r²SCAN run on LaAcAl₂O₆(110) (Fm3̄m) finished: surface energy = 1.55 J/m2
r²SCAN+rVV10 run on GdHI₂ (P6₃/mmc) finished: barrier to sliding = 1.15 meV/Å²
r²SCAN run on VNb₂ (Cmmm) finished: lowest optical phonon at the zone centre (negative if imaginary) = 117.0 cm⁻¹
r²SCAN run on NiPdSi₂ (P2₁/m), absolute temperature 300 K finished: median free path (heat carriers) = 38 nm, median speed (heat carriers) = 3.1 km/s, median lifetime (heat carriers) = 10 ps
PBE0 run on zircon-type HfSiO₄, Al_{Si}–N_{O} complex (remark: Al_Si–N_O(+6) has rearranged away from the named sites; Al_Si–N_O(+6) may not be converged; Al_Si–N_O(+4) has rearranged away from the named sites) finished: transition level above valence band (+6/+4) = 0.84 eV
Boltzmann equation in r²SCAN+U+rVV10 run on CuVO4 (Imma) finished: share of the lattice thermal conductivity that is tunnelling between modes at 300 K by the Boltzmann equation in r2SCAN+U = 8.30 %, lattice thermal conductivity in its worst direction at 300 K by the Boltzmann equation in r2SCAN+U = 1.38 W/(m K), ratio of the best direction's lattice thermal conductivity to the worst's at 300 K by the Boltzmann equation in r2SCAN+U = 11.71, mean width of the phonons, as a share of their frequency, at 300 K by the Boltzmann equation in r2SCAN+U = 3.67 %, mean lattice thermal conductivity at 300 K by the Boltzmann equation in r2SCAN+U = 8.09 W/(m K)
r²SCAN+U run on CaCu₃Ga₂Nb₂O₁₂ (Pn3̄) finished: mean Bader basin volume (Ca) = 11.1 Å³, mean Bader basin volume (Cu) = 9.7 Å³, mean Bader basin volume (Ga) = 6.8 Å³, mean Bader basin volume (Nb) = 8.7 Å³, mean Bader basin volume (O) = 11.4 Å³
r²SCAN+rVV10 run on Al₄SnSe₇ (Pc) finished: mean Bader charge (Al) = 2.22 e, mean Bader charge (Sn) = 0.95 e, mean Bader charge (Se) = -1.40 e